DFT results

According to r²SCAN+rVV10, Cs2Pb2USe6 [C2/m] has a principal EFG component Vzz at the U site of 6.40 ×10²¹ V/m² and an EFG asymmetry parameter η at the U site of 0.38. According to DFT (r2SCAN), orthorhombic Cu₂ZnSiTe₂Se₂ [Fmm2, orthorhombic] has a principal EFG component Vzz at the Cu site of -1.14 ×10²¹ V/m², an EFG asymmetry parameter η at the Cu site of 0.97, a size of the Cu NMR quadrupolar coupling CQ of 6.04 MHz, a max. NQR freq. (Cu) of 3.46 MHz, a principal EFG component Vzz at the Zn site of 2.27 ×10²¹ V/m² and an EFG asymmetry parameter η at the Zn site of 0.79. According to DFT (r2SCAN), hexagonal Cs₃Mo₂O₆F₃ [P6₃/mmc, hexagonal] has a principal EFG component Vzz at the Mo site of 10.1 ×10²¹ V/m², an EFG asymmetry parameter η at the Mo site of 0.00, a size of the Mo NMR quadrupolar coupling CQ of 5.36 MHz, a max. NQR freq. (Mo) of 1.61 MHz, a principal EFG component Vzz at the O site of 1.86 ×10²¹ V/m² and an EFG asymmetry parameter η at the O site of 0.69. According to DFT (r2SCAN), monoclinic Ba₂Ca(BO₃)₂ [C2/m, monoclinic] has a principal EFG component Vzz at the Ba site of 13.3 ×10²¹ V/m², an EFG asymmetry parameter η at the Ba site of 0.10, a size of the Ba NMR quadrupolar coupling CQ of 76.1 MHz, a max. NQR freq. (Ba) of 38.1 MHz, a principal EFG component Vzz at the Ca site of -1.72 ×10²¹ V/m² and an EFG asymmetry parameter η at the Ca site of 0.13. At the DFT (r2SCAN) level, cubic La₁₂Ir₆In [Im-3, cubic] shows a principal EFG component Vzz at the La site of -8.56 ×10²¹ V/m², a size of the La NMR quadrupolar coupling CQ of 42.6 MHz, a max. NQR freq. (La) of 8.53 MHz and a principal EFG component Vzz at the In site of 0.00 ×10²¹ V/m². According to DFT (r2SCAN), CeNiAs [P-6m2] has a principal EFG component Vzz at the Ni site of 6.47 ×10²¹ V/m², an EFG asymmetry parameter η at the Ni site of 0.00, a size of the Ni NMR quadrupolar coupling CQ of 25.3 MHz, a max. NQR freq. (Ni) of 12.7 MHz, a principal EFG component Vzz at the As site of -3.69 ×10²¹ V/m² and an EFG asymmetry parameter η at the As site of 0.00. According to r²SCAN+U, trigonal UV₂O₆ [P-31m, trigonal] has a principal EFG component Vzz at the V site of 7.06 ×10²¹ V/m², an EFG asymmetry parameter η at the V site of 0.00, a size of the V NMR quadrupolar coupling CQ of 8.88 MHz, a max. NQR freq. (V) of 1.90 MHz, a principal EFG component Vzz at the O site of -3.18 ×10²¹ V/m² and an EFG asymmetry parameter η at the O site of 0.81. According to r²SCAN+rVV10, monoclinic AgBiO₂ [P2₁/m, monoclinic] has a principal EFG component Vzz at the Ag site of -22.8 ×10²¹ V/m², an EFG asymmetry parameter η at the Ag site of 0.02, a principal EFG component Vzz at the Bi site of -46.0 ×10²¹ V/m², an EFG asymmetry parameter η at the Bi site of 0.44, a size of the Bi NMR quadrupolar coupling CQ of 470 MHz and a max. NQR freq. (Bi) of 77.1 MHz. At the DFT (r2SCAN) level, RbCr2RhO8 [C2/m] shows a principal EFG component Vzz at the Rb site of -5.42 ×10²¹ V/m², an EFG asymmetry parameter η at the Rb site of 0.23, a size of the Rb NMR quadrupolar coupling CQ of 17.5 MHz, a max. NQR freq. (Rb) of 8.82 MHz, a principal EFG component Vzz at the Cr site of 1.67 ×10²¹ V/m² and an EFG asymmetry parameter η at the Cr site of 0.43. At the DFT (r2SCAN) level, tetragonal Ba₂Zn₃Ga₄Ge [P-4m2, tetragonal] shows a principal EFG component Vzz at the Ba site of -4.16 ×10²¹ V/m², an EFG asymmetry parameter η at the Ba site of 0.55, a size of the Ba NMR quadrupolar coupling CQ of 23.7 MHz, a max. NQR freq. (Ba) of 12.5 MHz, a principal EFG component Vzz at the Ge site of -8.33 ×10²¹ V/m² and an EFG asymmetry parameter η at the Ge site of 0.00. According to r²SCAN+U, FeAsO2Cl [P21/m] has a principal EFG component Vzz at the Cl site of -4.62 ×10²¹ V/m², an EFG asymmetry parameter η at the Cl site of 0.87, a size of the Cl NMR quadrupolar coupling CQ of 9.13 MHz and a max. NQR freq. (Cl) of 5.11 MHz. According to DFT (r2SCAN), orthorhombic SrIn₆Sn [Cmmm, orthorhombic] has a principal EFG component Vzz at the Sr site of 1.87 ×10²¹ V/m², an EFG asymmetry parameter η at the Sr site of 0.29, a size of the Sr NMR quadrupolar coupling CQ of 13.8 MHz, a max. NQR freq. (Sr) of 2.28 MHz, a principal EFG component Vzz at the Sn site of -10.9 ×10²¹ V/m² and an EFG asymmetry parameter η at the Sn site of 0.48. According to DFT (r2SCAN), KY2AgS4 [Cmcm] has a principal EFG component Vzz at the Y site of 1.77 ×10²¹ V/m² and an EFG asymmetry parameter η at the Y site of 0.33. According to DFT (r2SCAN), PaIrPd2 [P4/mmm] has a principal EFG component Vzz at the Pd site of -9.85 ×10²¹ V/m², an EFG asymmetry parameter η at the Pd site of 0.05, a size of the Pd NMR quadrupolar coupling CQ of 157 MHz and a max. NQR freq. (Pd) of 47.1 MHz. According to DFT (r2SCAN), orthorhombic Mg₃Ga₂Al₂ [Immm, orthorhombic] has a principal EFG component Vzz at the Ga site of 7.06 ×10²¹ V/m², an EFG asymmetry parameter η at the Ga site of 0.26, a size of the Ga NMR quadrupolar coupling CQ of 29.2 MHz, a max. NQR freq. (Ga) of 14.8 MHz, a principal EFG component Vzz at the Al site of 1.39 ×10²¹ V/m² and an EFG asymmetry parameter η at the Al site of 0.41. At the DFT (r2SCAN) level, Mg2GaAs [R-3m] shows a principal EFG component Vzz at the Ga site of 2.75 ×10²¹ V/m², an EFG asymmetry parameter η at the Ga site of 0.00, a size of the Ga NMR quadrupolar coupling CQ of 11.4 MHz, a max. NQR freq. (Ga) of 5.68 MHz, a principal EFG component Vzz at the As site of 3.48 ×10²¹ V/m² and an EFG asymmetry parameter η at the As site of 0.00. According to r²SCAN+rVV10, trigonal NaSrBiBr₆ [P-31c, trigonal] has a principal EFG component Vzz at the Na site of 0.096 ×10²¹ V/m², an EFG asymmetry parameter η at the Na site of 0.00, a size of the Na NMR quadrupolar coupling CQ of 0.242 MHz, a max. NQR freq. (Na) of 0.121 MHz, a principal EFG component Vzz at the Sr site of 1.68 ×10²¹ V/m² and an EFG asymmetry parameter η at the Sr site of 0.00. At the r²SCAN+rVV10 level, rhombohedral CsLaIn₂Br₆ [R3, rhombohedral] shows a principal EFG component Vzz at the Cs site of 6.38 ×10²¹ V/m², an EFG asymmetry parameter η at the Cs site of 0.00, a size of the Cs NMR quadrupolar coupling CQ of 0.529 MHz, a max. NQR freq. (Cs) of 0.113 MHz, a principal EFG component Vzz at the La site of 0.85 ×10²¹ V/m² and an EFG asymmetry parameter η at the La site of 0.00. According to DFT (r2SCAN), hexagonal ZrNiP [P6₃/mmc, hexagonal] has a principal EFG component Vzz at the Zr site of 0.85 ×10²¹ V/m², an EFG asymmetry parameter η at the Zr site of 0.00, a size of the Zr NMR quadrupolar coupling CQ of 3.62 MHz, a max. NQR freq. (Zr) of 1.09 MHz, a principal EFG component Vzz at the Ni site of -0.14 ×10²¹ V/m² and an EFG asymmetry parameter η at the Ni site of 0.00. According to DFT (r2SCAN), tetragonal Ba₂CuSi₂O₇ [P-42₁m, tetragonal] has a principal EFG component Vzz at the Ba site of -12.3 ×10²¹ V/m², an EFG asymmetry parameter η at the Ba site of 0.51, a size of the Ba NMR quadrupolar coupling CQ of 70.4 MHz, a max. NQR freq. (Ba) of 36.7 MHz, a principal EFG component Vzz at the Cu site of -16.7 ×10²¹ V/m² and an EFG asymmetry parameter η at the Cu site of 0.00. According to r²SCAN+rVV10, orthorhombic Na₈Bi₂Se [Immm, orthorhombic] has a principal EFG component Vzz at the Bi site of -14.0 ×10²¹ V/m², an EFG asymmetry parameter η at the Bi site of 0.06, a size of the Bi NMR quadrupolar coupling CQ of 142 MHz, a max. NQR freq. (Bi) of 23.7 MHz, a principal EFG component Vzz at the Se site of 6.03 ×10²¹ V/m² and an EFG asymmetry parameter η at the Se site of 0.42. According to DFT (r2SCAN), tetragonal ordered TiFe₂Ga₀.₅Al₀.₅ [P4/mmm, tetragonal] has a principal EFG component Vzz at the Al site of 0.35 ×10²¹ V/m², an EFG asymmetry parameter η at the Al site of 0.99, a size of the Al NMR quadrupolar coupling CQ of 1.25 MHz and a max. NQR freq. (Al) of 0.332 MHz. According to DFT (r2SCAN), tetragonal LaCuZnGe₂ [I-4m2, tetragonal] has a principal EFG component Vzz at the Ge site of 9.30 ×10²¹ V/m², an EFG asymmetry parameter η at the Ge site of 0.37, a size of the Ge NMR quadrupolar coupling CQ of 44.1 MHz and a max. NQR freq. (Ge) of 7.26 MHz. At the r²SCAN+rVV10 level, C13H11N3OS [P-1] shows a principal EFG component Vzz at the O site of 13.9 ×10²¹ V/m², an EFG asymmetry parameter η at the O site of 0.08, a size of the O NMR quadrupolar coupling CQ of 8.59 MHz, a max. NQR freq. (O) of 2.57 MHz, a principal EFG component Vzz at the S site of 22.0 ×10²¹ V/m² and an EFG asymmetry parameter η at the S site of 0.43. At the DFT (r2SCAN) level, tetragonal ordered NbGe₀.₅Si₀.₅Sb [P-4m2, tetragonal] shows a principal EFG component Vzz at the Nb site of -6.38 ×10²¹ V/m², an EFG asymmetry parameter η at the Nb site of 0.15, a size of the Nb NMR quadrupolar coupling CQ of 49.3 MHz, a max. NQR freq. (Nb) of 8.21 MHz, a principal EFG component Vzz at the Ge site of -12.7 ×10²¹ V/m² and an EFG asymmetry parameter η at the Ge site of 0.00. According to DFT (r2SCAN), orthorhombic La₃Mn₂Sn₇ [Cmmm, orthorhombic] has a principal EFG component Vzz at the Mn site of 0.68 ×10²¹ V/m², an EFG asymmetry parameter η at the Mn site of 0.14, a size of the Mn NMR quadrupolar coupling CQ of 5.44 MHz and a max. NQR freq. (Mn) of 1.63 MHz. At the DFT (r2SCAN) level, rhombohedral Mn₂Ni₃Ge [R-3m, rhombohedral] shows a principal EFG component Vzz at the Mn site of -2.01 ×10²¹ V/m², an EFG asymmetry parameter η at the Mn site of 0.00, a size of the Mn NMR quadrupolar coupling CQ of 16.1 MHz, a max. NQR freq. (Mn) of 4.82 MHz, a principal EFG component Vzz at the Ni site of -3.63 ×10²¹ V/m² and an EFG asymmetry parameter η at the Ni site of 0.56. According to DFT (r2SCAN), tetragonal TaRuIrGa [I-4m2, tetragonal] has a principal EFG component Vzz at the Ta site of -4.15 ×10²¹ V/m², an EFG asymmetry parameter η at the Ta site of 0.00, a size of the Ta NMR quadrupolar coupling CQ of 318 MHz, a max. NQR freq. (Ta) of 68.1 MHz, a principal EFG component Vzz at the Ru site of 4.03 ×10²¹ V/m² and an EFG asymmetry parameter η at the Ru site of 0.00. At the DFT (r2SCAN) level, cubic Lu₃TlC [Pm-3m, cubic] shows a principal EFG component Vzz at the Lu site of -53.4 ×10²¹ V/m², an EFG asymmetry parameter η at the Lu site of 0.00, a size of the Lu NMR quadrupolar coupling CQ of 4505 MHz, a max. NQR freq. (Lu) of 965 MHz, a principal EFG component Vzz at the Tl site of 0.00 ×10²¹ V/m² and a principal EFG component Vzz at the C site of 0.00 ×10²¹ V/m². At the DFT (r2SCAN) level, trigonal AcZrSbO₆ [P-31c, trigonal] shows a principal EFG component Vzz at the Ac site of -10.9 ×10²¹ V/m², an EFG asymmetry parameter η at the Ac site of 0.00, a principal EFG component Vzz at the Zr site of 6.05 ×10²¹ V/m², an EFG asymmetry parameter η at the Zr site of 0.00, a size of the Zr NMR quadrupolar coupling CQ of 25.8 MHz and a max. NQR freq. (Zr) of 7.73 MHz. At the r²SCAN+U level, orthorhombic CaV₂O(PO₄)₂ [Pnma, orthorhombic] shows a principal EFG component Vzz at the Ca site of 1.66 ×10²¹ V/m², an EFG asymmetry parameter η at the Ca site of 0.18, a size of the Ca NMR quadrupolar coupling CQ of 1.64 MHz and a max. NQR freq. (Ca) of 0.351 MHz. At the r²SCAN+rVV10 level, tetragonal C₁₄H₁₂O₈Zn₂ [I4₁/a, tetragonal] shows a principal EFG component Vzz at the Zn site of -4.73 ×10²¹ V/m², an EFG asymmetry parameter η at the Zn site of 0.24, a size of the Zn NMR quadrupolar coupling CQ of 13.9 MHz and a max. NQR freq. (Zn) of 4.14 MHz.